Calculated properties

At the r2SCAN+rVV10 level, BaSrAs6 (space group Cm) shows a bare plasma frequency ωpl of 0.96 eV, a root mean square (RMS) electron velocity on the Fermi surface of 3.77 ×10⁵ m/s, a figure of merit ρ0λ of 211 ×10⁻¹⁶ Ω m², a smallest principal plasma frequency of 0.50 eV, a plasma frequency along the direction where it is highest of 1.34 eV and a resistivity–mean free path product along the best axis of 114 ×10⁻¹⁶ Ω m². At the r²SCAN level, Sr5YIn6 (space group Immm) shows a bare plasma frequency ωpl of 3.60 eV, a root mean square (RMS) electron velocity on the Fermi surface of 6.02 ×10⁵ m/s, a figure of merit ρ0λ of 24.5 ×10⁻¹⁶ Ω m², a smallest principal plasma frequency of 3.04 eV, a plasma frequency along the direction where it is highest of 4.08 eV and a resistivity–mean free path product along the best axis of 20.1 ×10⁻¹⁶ Ω m². According to r²SCAN, ScVCu4Zn2 (space group P4/mmm) has a bare plasma frequency ωpl of 2.89 eV, a root mean square (RMS) electron velocity on the Fermi surface of 3.85 ×10⁵ m/s, a figure of merit ρ0λ of 23.8 ×10⁻¹⁶ Ω m², a smallest principal plasma frequency of 2.45 eV, a plasma frequency along the direction where it is highest of 3.08 eV and a resistivity–mean free path product along the best axis of 21.6 ×10⁻¹⁶ Ω m². At the r²SCAN level, La2Cu2Zn (space group C2/c) shows a bare plasma frequency ωpl of 2.89 eV, a root mean square (RMS) electron velocity on the Fermi surface of 2.93 ×10⁵ m/s, a figure of merit ρ0λ of 18.6 ×10⁻¹⁶ Ω m², a smallest principal plasma frequency of 2.51 eV, a plasma frequency along the direction where it is highest of 3.35 eV and a resistivity–mean free path product along the best axis of 14.0 ×10⁻¹⁶ Ω m². According to r²SCAN, ZrTi2Pd4As4 (space group Pm) has a bare plasma frequency ωpl of 0.87 eV, a root mean square (RMS) electron velocity on the Fermi surface of 1.87 ×10⁵ m/s, a figure of merit ρ0λ of 137 ×10⁻¹⁶ Ω m², a smallest principal plasma frequency of 0.63 eV, a plasma frequency along the direction where it is highest of 0.97 eV and a resistivity–mean free path product along the best axis of 103 ×10⁻¹⁶ Ω m². According to r²SCAN, Ni4PdAlAs (space group P4/mmm) has a bare plasma frequency ωpl of 2.93 eV, a root mean square (RMS) electron velocity on the Fermi surface of 5.39 ×10⁵ m/s, a figure of merit ρ0λ of 32.9 ×10⁻¹⁶ Ω m², a smallest principal plasma frequency of 2.74 eV, a plasma frequency along the direction where it is highest of 3.27 eV and a resistivity–mean free path product along the best axis of 25.9 ×10⁻¹⁶ Ω m². According to r²SCAN, BaAu2Ga6 (space group P4/mmm) has a bare plasma frequency ωpl of 5.92 eV, a root mean square (RMS) electron velocity on the Fermi surface of 9.89 ×10⁵ m/s, a figure of merit ρ0λ of 14.8 ×10⁻¹⁶ Ω m², a smallest principal plasma frequency of 3.78 eV, a plasma frequency along the direction where it is highest of 6.73 eV and a resistivity–mean free path product along the best axis of 12.0 ×10⁻¹⁶ Ω m². According to r2SCAN+rVV10, Au2GaBr6 (space group C2/c) has a bare plasma frequency ωpl of 2.21 eV, a root mean square (RMS) electron velocity on the Fermi surface of 5.49 ×10⁵ m/s, a figure of merit ρ0λ of 55.6 ×10⁻¹⁶ Ω m², a smallest principal plasma frequency of 0.03 eV, a plasma frequency along the direction where it is highest of 3.80 eV and a resistivity–mean free path product along the best axis of 18.7 ×10⁻¹⁶ Ω m². According to r²SCAN, NaCeIrH6 (space group F-43m) has a bare plasma frequency ωpl of 1.23 eV, a root mean square (RMS) electron velocity on the Fermi surface of 1.28 ×10⁵ m/s and a figure of merit ρ0λ of 53.8 ×10⁻¹⁶ Ω m². At the r2SCAN+rVV10 level, Rb2Cu2AuBr6 (space group C2/m) shows a bare plasma frequency ωpl of 1.54 eV, a root mean square (RMS) electron velocity on the Fermi surface of 3.52 ×10⁵ m/s, a figure of merit ρ0λ of 77.3 ×10⁻¹⁶ Ω m², a smallest principal plasma frequency of 0.11 eV, a plasma frequency along the direction where it is highest of 2.34 eV and a resistivity–mean free path product along the best axis of 34.2 ×10⁻¹⁶ Ω m². According to r²SCAN, SrAg2Zn2 (space group I4/mmm) has a bare plasma frequency ωpl of 6.07 eV, a root mean square (RMS) electron velocity on the Fermi surface of 8.20 ×10⁵ m/s, a figure of merit ρ0λ of 12.0 ×10⁻¹⁶ Ω m², a smallest principal plasma frequency of 4.85 eV, a plasma frequency along the direction where it is highest of 6.60 eV and a resistivity–mean free path product along the best axis of 10.4 ×10⁻¹⁶ Ω m². At the r²SCAN level, HfNi6Al6 (space group Immm) shows a bare plasma frequency ωpl of 3.38 eV, a root mean square (RMS) electron velocity on the Fermi surface of 3.41 ×10⁵ m/s, a figure of merit ρ0λ of 17.3 ×10⁻¹⁶ Ω m², a smallest principal plasma frequency of 2.48 eV, a plasma frequency along the direction where it is highest of 4.69 eV and a resistivity–mean free path product along the best axis of 10.4 ×10⁻¹⁶ Ω m².